Calculated properties

According to HSE06, the fluorine–lanthanum complex (F_i–La_Hf) in monoclinic hafnium(IV) oxide in P21/c (remark: the host may rearrange around La_Hf–F_i(0)) has a net spin moment (charge 0) of 0 μB.